Computed values

Calculations on the Ga$_2$AsP (100) [zincblende (110)]/AlInP$_2$ (112) [zincblende (110)] heterojunction, lattice match 3 with r2SCAN+rVV10 with HSE06 band edges (remark: not checked against measurements) yield a valence offset (film less substrate) of 0.51 eV and a conduction offset (film less substrate) of 0.09 eV.

With r2SCAN+rVV10 with HSE06 band edges, we obtain for the Ba$_2$SnO$_4$ (001)/Si (110) heterojunction, lattice match 2 a valence offset (film less substrate) of -3.55 eV and a conduction offset (film less substrate) of -0.241 eV.

With r2SCAN+rVV10 with HSE06 band edges, we obtain for the NdPO$_4$ (001)/Ag$_3$PS$_4$ (100) heterojunction (remark: 4f levels left out) a valence offset (film less substrate) of -2.26 eV and a conduction offset (film less substrate) of 2.96 eV.

With r2SCAN+rVV10 with HSE06 band edges, we obtain for P-3m1 SrMg2Bi2(10-11) on Fm-3m AgCl(110) a valence offset (film less substrate) of 2.34 eV and a conduction offset (film less substrate) of 0.542 eV.

With r2SCAN+rVV10 with HSE06 band edges, we obtain for P4mm PbTiO3(100) on Pn-3m Cu2O(110) a valence offset (film less substrate) of -1.27 eV and a conduction offset (film less substrate) of -0.37 eV.

With r2SCAN+rVV10 with HSE06 band edges, we obtain for the BaSnO$_3$ (100)/CsO (011) heterojunction a valence offset (film less substrate) of -2.28 eV and a conduction offset (film less substrate) of -2.92 eV.

Calculations on the LaCuOSe (100)/LaAsTe (001) heterojunction with r2SCAN+rVV10 with HSE06 band edges yield a valence offset (film less substrate) of -0.88 eV and a conduction offset (film less substrate) of 1.29 eV.

With r2SCAN+rVV10 with HSE06 band edges, we obtain for the SrWO$_4$ (001)/BaSrTi$_2$O$_6$ (110) [perovskite (100)] heterojunction a valence offset (film less substrate) of -1.87 eV and a conduction offset (film less substrate) of 0.78 eV.

With r2SCAN+rVV10 with HSE06 band edges, we obtain for the TlBr (100)/hexagonal ZnS (10$\bar{1}$0) heterojunction a valence offset (film less substrate) of 0.26 eV and a conduction offset (film less substrate) of -1.33 eV.

With r2SCAN+rVV10 with HSE06 band edges, we obtain for the rhombohedral BaTiO$_3$ (11$\bar{2}$0)/La$_2$TiO$_5$ (001) heterojunction a valence offset (film less substrate) of 0.43 eV and a conduction offset (film less substrate) of -1.00 eV.

Calculations on P42/mnm MgF2(100) on Pbam PbZrO3(011) with r2SCAN+rVV10 with HSE06 band edges yield a valence offset (film less substrate) of -4.30 eV and a conduction offset (film less substrate) of 1.80 eV.

Calculations on the rhombohedral BaTiO$_3$ (11$\bar{2}$0)/AgIn$_5$Se$_8$ (001) heterojunction with r2SCAN+rVV10 with HSE06 band edges yield a valence offset (film less substrate) of -1.34 eV and a conduction offset (film less substrate) of 1.15 eV.

With r2SCAN+rVV10 with HSE06 band edges, we obtain for P-6m2 InSe(0001) on Fm-3m Li2Te(111) a valence offset (film less substrate) of -0.924 eV and a conduction offset (film less substrate) of -2.74 eV.

Calculations on the Er$_2$O$_2$Se (0001)/NbBO$_4$ (100) heterojunction with r2SCAN+rVV10 with HSE06 band edges (remark: 4f levels left out) yield a valence offset (film less substrate) of 2.91 eV and a conduction offset (film less substrate) of 1.58 eV.

Calculations on the GaSb (110)/InGaSb$_2$ (100) [zincblende (110)] heterojunction with HSE (remark: not checked against measurements) yield a valence offset (film less substrate) of -0.12 eV and a conduction offset (film less substrate) of 0.42 eV.

Calculations on the monoclinic Al$_2$O$_3$ (100)/InGa$_3$N$_4$ (010) [wurtzite (11-20)] heterojunction with r2SCAN+rVV10 with HSE06 band edges yield a valence offset (film less substrate) of -1.47 eV and a conduction offset (film less substrate) of 2.98 eV.

With r2SCAN+rVV10 with HSE06 band edges, we obtain for the RbLuSe$_2$ (0001)/CuInSe$_2$ (101) heterojunction a valence offset (film less substrate) of 0.682 eV and a conduction offset (film less substrate) of 2.60 eV.

With r2SCAN+rVV10 with HSE06 band edges, we obtain for the LaAsTe (001)/Si (100) heterojunction a valence offset (film less substrate) of 0.06 eV and a conduction offset (film less substrate) of -0.60 eV.

Calculations on the Sr$_2$PdO$_3$ (001)/GaAs (110) heterojunction, lattice match 3 with r2SCAN+rVV10 with HSE06 band edges yield a valence offset (film less substrate) of 0.420 eV and a conduction offset (film less substrate) of 1.14 eV.

With r2SCAN+rVV10 with HSE06 band edges, we obtain for the BiFeO$_3$ (11$\bar{2}$0)/BaMgF$_4$ (010) heterojunction a valence offset (film less substrate) of 3.85 eV and a conduction offset (film less substrate) of -2.24 eV.

With r2SCAN+rVV10 with HSE06 band edges, we obtain for the CuGaS$_2$ (110)/CaMg$_2$As$_2$ (0001) heterojunction a valence offset (film less substrate) of -0.23 eV and a conduction offset (film less substrate) of 0.11 eV.

With r2SCAN+rVV10 with HSE06 band edges, we obtain for the hexagonal MoTe$_2$ (0001)/K$_2$Pt (111) heterojunction a valence offset (film less substrate) of -0.744 eV and a conduction offset (film less substrate) of -1.36 eV.

With r2SCAN+rVV10 with HSE06 band edges, we obtain for the Si$_3$Ge (110) [diamond structure (100)]/MoO$_3$ (100) heterojunction a valence offset (film less substrate) of 2.68 eV and a conduction offset (film less substrate) of 0.297 eV.

Calculations on the Ga$_7$Te$_{10}$ (01$\bar{1}$2)/cubic GeTe (110) heterojunction with r2SCAN+rVV10 with HSE06 band edges yield a valence offset (film less substrate) of -0.65 eV and a conduction offset (film less substrate) of 0.55 eV.

With r2SCAN+rVV10 with HSE06 band edges, we obtain for RbLaS₂ (10-14) with an YF₃ (010) overlayer a valence offset (film less substrate) of -5.12 eV and a conduction offset (film less substrate) of 1.77 eV.

Calculations on Pn-3m Cu2O(110) on P21/c As2Se3(010) with r2SCAN+rVV10 with HSE06 band edges yield a valence offset (film less substrate) of 0.68 eV and a conduction offset (film less substrate) of 0.66 eV.

With r2SCAN+rVV10 with HSE06 band edges, we obtain for the AlAs (110)/PtF$_4$ (110) heterojunction a valence offset (film less substrate) of 1.60 eV and a conduction offset (film less substrate) of 0.28 eV.

With r2SCAN+rVV10 with HSE06 band edges, we obtain for the MgS (100)/InSiTe$_3$ (0001) heterojunction a valence offset (film less substrate) of -0.34 eV and a conduction offset (film less substrate) of 2.62 eV.

With r2SCAN+rVV10 with HSE06 band edges, we obtain for the Cu$_2$ZnSnS$_4$ (100)/AlGa$_3$N$_4$ (010) [wurtzite (11-20)] heterojunction a valence offset (film less substrate) of 1.74 eV and a conduction offset (film less substrate) of -0.66 eV.

Calculations on the ZrSe$_3$ (001)/Si (100) heterojunction, lattice match 3 with r2SCAN+rVV10 with HSE06 band edges yield a valence offset (film less substrate) of 0.121 eV and a conduction offset (film less substrate) of -0.0478 eV.

Calculations on the Cu$_3$VSe$_4$ (110)/AlN (11$\bar{2}$0) heterojunction with r2SCAN+rVV10 with HSE06 band edges yield a valence offset (film less substrate) of 1.40 eV and a conduction offset (film less substrate) of -2.55 eV.

With r2SCAN+rVV10 with HSE06 band edges, we obtain for the CdF$_2$ (110)/ZnSe (110) heterojunction a valence offset (film less substrate) of -3.28 eV and a conduction offset (film less substrate) of -0.396 eV.